KNaLaNbO5 (space group P4/nmm, #129) | SevenNet-l3i5+D3(BJ) (machine-learned potential) | unit cell volume (18 atoms) 279.3 Å³ | volume per atom 15.52 Å³
AgBiCo2F8 (space group Cmmm) | r²SCAN+U | unit cell volume (24 atoms) 349.7 Å³
Ag2S (space group Pn-3m, #224) | PET-MAD-S 1.6 (machine-learned potential) | unit cell volume 159.7 Å³ | number of formula units Z 2
Hf3TiO8 (space group Amm2, #38) | PET-OMAD-S (machine-learned potential) | unit cell volume 254.3 Å³ | number of formula units Z 2
Sc4CuSb4 (space group P-43m) | DFT (r2SCAN) | unit cell volume (Z = 1) 214.0 Å³
Be2MnO3 (space group Cc, #9) | DFT (r2SCAN) | unit cell volume 203.5 Å³ | number of formula units Z 4
Mg2ZnC3N6 (space group C2/m, #12) | DFT (PBEsol) | unit cell volume 257.5 Å³ | number of atoms in the cell 24
Tl5S2Cl (space group I4/mcm) | r²SCAN+rVV10 | unit cell volume 885.8 Å³ | number of formula units Z 4 | volume per atom 27.68 Å³
Y5Ge3 (space group I4/mcm, #140) | DFT (r2SCAN) | unit cell volume 806.1 Å³ | number of atoms in the cell 32
NdNi2C2 (space group Fddd) | DFT (PBE) | unit cell volume (Z = 8) 482.4 Å³
Mo3VSe3Te5 (space group P3m1, #156) | r²SCAN+rVV10 | unit cell volume (Z = 1) 286.2 Å³
Fe4ZnGa (space group C2/m) | SevenNet-0 (machine-learned potential) | unit cell volume (Z = 2) 147.1 Å³
bcc Ag | MACE-MPA-0 (machine-learned potential) | unit cell volume 36.52 Å³ | number of atoms in the cell 2
Mg2Hf2Te4IBr3 (space group P-3m1, #164) | r²SCAN+rVV10 | unit cell volume (24 atoms) 728.2 Å³
TiSi (space group Pm-3m, #221) | hybrid DFT (HSE06) | unit cell volume (Z = 1) 29.36 Å³
Cu2Co8Ni (space group C2/m, #12) | PET-OMat-S (machine-learned potential) | unit cell volume (22 atoms) 242.5 Å³
Pd8Ge2Bi (space group C2/m, #12) | SevenNet-0 (machine-learned potential) | unit cell volume (Z = 2) 365.0 Å³ | volume per atom 16.59 Å³
Ta2NbC2Si (space group I4mm, #107) | MS0 | unit cell volume 167.4 Å³ | number of formula units Z 2
ZrTaC2 (space group P4/mmm) | WC | unit cell volume (4 atoms) 47.24 Å³
MgTiN2 (space group R-3m, #166) | DFT (PBEsol) | unit cell volume (hexagonal axes, 12 atoms) 116.1 Å³ | volume per atom 9.677 Å³
Y7Ni2TeSe (space group Imm2, #44) | DFT (r2SCAN) | unit cell volume 564.0 Å³ | number of atoms in the cell 22 | volume per atom 25.64 Å³
BiNbO4 (space group P3, #143) | DFT (r2SCAN) | unit cell volume (6 atoms) 125.9 Å³
LiCu2VS4 (space group P222, #16) | DFT (r2SCAN) | unit cell volume (8 atoms) 165.5 Å³ | volume per atom 20.69 Å³
Y2Ru2Ga2C (space group C2/m, #12) | DFT (r2SCAN) | unit cell volume 248.1 Å³ | number of atoms in the cell 14